First-principles data

With DFT-PBEsol, we obtain for Ge substituting for Sb (site 3 of 3) in In4Al2As3Sb3 in P3m1 (1 in 9) an energy of substitution of 0.7 eV.

With PBEsol+D3(BJ), we obtain for a Li_Na center in villiaumite (NaF) (substituted fraction x = 1/16) an energy of substitution of -0.1 eV.

Calculations on a Co_Ni center in ScNi2 in Fd-3m (substituted fraction x = 1/16) with PET-OMat-S (machine-learned potential) yield an energy of substitution of 0.3 eV.

With r2SCAN+SOC, we obtain for a La_Th center in ThTiB4 in Cmmm (substituted fraction x = 1/4) (remark: doubtful: it includes the strain energy of another functional's geometry) an energy of substitution of 0.9 eV.

With PBE+D3(BJ), we obtain for a Zn_Ga center (next to 2 Bi and 2 Sb) in Ga4Sb3Bi in P-4m2 (substituted fraction x = 1/16) (remark: doubtful: it includes the strain energy of another functional's geometry) an energy of substitution of 0.3 eV.

Calculations on S substituting for N (site 1 of 2) in β-Ge3N4 in P63/m (1 in 16) with rev-vdW-DF2 (remark: doubtful: it includes the strain energy of another functional's geometry) yield an energy of substitution of 2.1 eV.

Calculations on a vanadium-for-zirconium substitution in ordered Zr0.25Ti0.75N in Pm-3m (substituted fraction x = 1/4) with DFT-PBEsol yield an energy of substitution of 0.9 eV.

With DFT-r2SCAN, we obtain for a Cd_Cr center in CuAlCr4S8 in I-4m2 (substituted fraction x = 1/8) (remark: doubtful: it includes the strain energy of another functional's geometry) an energy of substitution of 2.3 eV.

Calculations on an As_S center (site 2 of 4) in ordered W0.75Mo0.25STe in Pm (substituted fraction x = 1/8) with PET-OMat-S (machine-learned potential) (remark: doubtful: it includes the strain energy of another functional's geometry) yield an energy of substitution of 1.6 eV.

With MS2, we obtain for a Sb_Ge center in GeFe2O4 in I41/amd (substituted fraction x = 1/4) (remark: doubtful: it includes the strain energy of another functional's geometry) an energy of substitution of 2.1 eV.